DFT results

Th2FeB10 (Pbam)
functional: r²SCAN
convex hull distance ΔE_hull: 0.0 meV atom⁻¹
E_coh per atom: 6.65 eV/atom
density of states at the Fermi level: 0.22 per eV per atom
Sommerfeld constant without mass enhancement: 6.9 mJ/(mol K²)
ρ: 7.90 g/cc
DFT+SOC formation energy: -0.611 eV/atom